Simulation summary

r²SCAN+U+rVV10 run on BaCl6CrTl (P-31c) finished: magnetization = 0.13 T
HSE06 run on RuTi2 (P-3m1) finished: lowest Γ-point phonon frequency excluding acoustic modes (imaginary reported as negative) = 178.1 1/cm
r2SCAN run on melt-quenched amorphous Ta14.2Ti11.8Ge5O69 (remark: a learned potential made the glass) finished: low-frequency dielectric constant = 17.182
HSEsol run on rock-salt muriate of potash (Fm-3m) finished: a-axis lattice constant = 6.240 Å; vs measured: a = 6.29 Å (face-centered cubic, powder)
r²SCAN+rVV10 run on ML PdSe2 contacted by VSe2 finished: work of separation without relaxation = 0.313 J/m2, vertical separation d_z at the interface = 3.09 Å, contact work function = 5.22 eV, change in E_vac after adding the 2D layer = -0.00504 eV
HSE06 run on NaAlO2 (sodium aluminum dioxide) (Pna21) finished: computed band gap = 5.75 eV
r²SCAN+U+rVV10 run on Cl7FeTe (P1) finished: mean energy of the filled chlorine 3p states measured from the valence band edge = -1.67 eV
r2SCAN run on Ca4PdRh (C2/c) finished: C11 = 71.0 GPa, C12 = 17.1 GPa, C13 = 21.4 GPa, C22 = 65.6 GPa, C23 = 22.4 GPa, C33 = 72.3 GPa
HSE06 run on Ni2B (I4/mcm), +2.4% uniaxial strain along [001], other dimensions held (remark: without LO-TO splitting) finished: highest Γ-point phonon frequency = 438 1/cm
r2SCAN run on Al3Ba2Ir2 (C2/m) (remark: metallic, and in good metals electrons carry most of the heat) finished: Pugh's ratio B/G = 2.11, longitudinal speed of sound = 4.02 km s⁻¹, transverse sound velocity = 2.17 km s⁻¹, Debye-averaged speed of sound = 2.42 km s⁻¹, Debye characteristic temperature = 252 K, lower limit of lattice thermal conductivity = 0.57 W/m·K
r2SCAN run on SnTaTi2 (P4/mmm) finished: a-axis lattice constant = 3.421 Å, c-axis lattice parameter = 6.183 Å, mass density = 9.075 g/cm^3, mean nearest-neighbor separation = 2.848 Å
r²SCAN+rVV10 run on Bi3PY4 (Cmmm) finished: orbital-resolved DOS at E_F for Y 4d (eV⁻¹ per Y atom) = 0.16, orbital-resolved DOS at E_F for Bi 6s (eV⁻¹ per Bi atom) = 0.001, orbital-resolved DOS at E_F for Bi 6p (eV⁻¹ per Bi atom) = 0.11, orbital-resolved DOS at E_F for P 3p (eV⁻¹ per P atom) = 0.055
r²SCAN+U+rVV10 run on Br6CrGd (C2) finished: average QTAIM charge of Gd = 2.00 e, average QTAIM charge of Cr = 1.49 e, average QTAIM charge of Br = -0.58 e
r²SCAN with spin–orbit coupling run on Ga2Al4O8(O2) (Pnnm), holes (remark: The holes are so heavy that they may hop rather than move in bands, which the calculation assumes) finished: thermopower at 900 K for a doping level of 1e+18 cm⁻³ = 835 μV K⁻¹, thermopower at 900 K for a doping level of 1e+19 cm⁻³ = 636 μV K⁻¹, thermopower at 900 K for a doping level of 1e+20 cm⁻³ = 438 μV K⁻¹, thermopower at 900 K for a doping level of 1e+21 cm⁻³ = 241 μV K⁻¹
r2SCAN run on Hf3In3Nb2 (Immm) finished: optical reflectivity R at 450 nm = 52 %, optical reflectivity R at 550 nm = 58 %, optical reflectivity R at 633 nm = 57 %, optical reflectivity R at 650 nm = 57 %
BLYP run on AgI2O8V (Pccn) (remark: it relaxed far from the starting structure) finished: volume = 16.5 Å³/atom
HSE06 with spin–orbit coupling run on Ca3GeO (Pnma), electrons finished: thermopower at 600 K for a doping level of 1e+18 cm⁻³ = -468 μV K⁻¹, thermopower at 600 K for a doping level of 1e+19 cm⁻³ = -276 μV K⁻¹, thermopower at 600 K for a doping level of 1e+20 cm⁻³ = -116 μV K⁻¹
PBEsol+DMFT run on CoFe2Mn3 (P2/m) finished: largest persistent d-electron local moment in the paramagnet = 0.868 μ_B, maximum instantaneous local moment of a d shell = 2.212 μ_B, quasi-particle mass in units of the bare band mass = 1.865
r2SCAN run on Ti2NbSi (Cmcm) finished: B_0 = 157 GPa
PBEsol run on Ga3Ru2 (I4/mmm), [100] axis strained uniaxially by +0.75% finished: lowest Γ-point phonon frequency excluding acoustic modes (imaginary reported as negative) = 109.3 1/cm
r2SCAN run on NbRu4V3 (P4/mmm) finished: DOS at the Fermi level = 0.83 per eV per atom
r2SCAN run on CaPdIn2 (Cmcm), (001) surface, ending in In over CaPd finished: surface energy = 1.13 J/m2
r2SCAN run on Cd5Te6Zn (P31m) (remark: doubtful) finished: static dielectric constant κ = 10.4
r2SCAN run on Al2IrPd2 (Cmmm) finished: unscreened Drude plasma energy = 5.50 eV, smallest principal value of unscreened ħω_p = 5.12 eV, lowest plasmon energy = 19.61 eV, plasmonic figure of merit −ε′/ε″ at 633 nm = 0.12, solar-weighted absorptance of an optically thick sample = 43 %, T_vis of a 10 nm film = 30 %